DFT results

In₄AlP₄Sb (No. 44); HSE06; conventional cell volume: 523.3 Å³; number of formula units Z: 2
ordered Hg₀.₅Mg₀.₅Se₀.₂₅Te₀.₇₅ (No. 156); MACE-MPA-0 (machine-learned potential); cell volume (8 atoms): 275.4 Å³
ordered Zr₀.₅Ti₀.₅O₂ (No. 5); PBEsol; unit-cell volume (24 atoms): 626.3 Å³
Ca3Mg4 (P63/m); PBEsol; conventional cell volume: 414.6 Å³; number of formula units Z: 2; volume per atom: 29.61 Å³
MoWPt4 (C2/m); PBEsol; unit cell volume (12 atoms): 178.6 Å³
NaLiFeO3 (C2/c); r²SCAN+U; volume of the conventional unit cell (48 atoms): 466.6 Å³
BaSrHgP2 (P3m1); PBEsol; cell volume (5 atoms): 141.4 Å³
Fe₆InSb (No. 123); r2SCAN; volume of the unit cell: 112.3 Å³; number of atoms in the cell: 8
LiPd5As (P4/mmm); HSE06; volume of the conventional unit cell: 107.6 Å³; number of atoms in the cell: 7
PdGaAl (No. 62); r2SCAN; volume of the unit cell (Z = 4): 205.8 Å³
Sb2POF (P4/nmm); LDA; unit cell volume (10 atoms): 168.3 Å³; volume per atom: 16.83 Å³
K₂BeS₂ (No. 14); r2SCAN; cell volume (Z = 8): 986.0 Å³; volume per atom: 24.65 Å³